Computed values

DFT (r2SCAN) predicts that Ti<sub>4</sub>PN<sub>2</sub>S in P-6m2 has a closest Ti–N contact distance of 2.12 angstrom, a closest Ti–P contact distance of 2.50 angstrom and a closest Ti–S contact distance of 2.50 angstrom.
DFT (r2SCAN) gives RhZnSn in P4/nmm a nearest-neighbour Zn–Zn distance of 2.57 angstrom, a closest Rh–Zn contact distance of 2.68 angstrom and a closest Rh–Sn contact distance of 2.71 angstrom.